compound	space group	case	method	remark	result
Pd2AuTe6	P-31m	-	PET-OMAD-S (machine-learned potential)	without LO-TO splitting	maximum zone-center phonon frequency (no LO-TO splitting) 176 cm-1
C15H16AgN3O3S	P-1	-	r2SCAN+rVV10 shifted to the HSE06 gap	-	n(0) 1.83; electronic dielectric constant 3.33; RI at 589 nm 1.89; long-wavelength birefringence 0.417; 589 nm birefringence 0.486; Abbe value 17
AlSiP	P3m1	electrons	r2SCAN+SOC	-	highest power factor normalised by the relaxation time at room temperature 12 ×10¹⁰ W/(m K² s); highest power factor normalised by the relaxation time at 600 K 39 ×10¹⁰ W/(m K² s); highest power factor normalised by the relaxation time at 900 K 79 ×10¹⁰ W/(m K² s)
Pb2P3O10	Cm	-	r²SCAN	-	plasma frequency 1.45 eV; Fermi velocity v_F (rms) 1.82 ×10⁵ m/s; product of electrical resistivity ρ and carrier mean free path λ 44.1 ×10⁻¹⁶ Ω m²; lowest Drude plasma frequency 1.07 eV; ω_p,max 1.88 eV; ρ_0λ along the best axis 26.9 ×10⁻¹⁶ Ω m²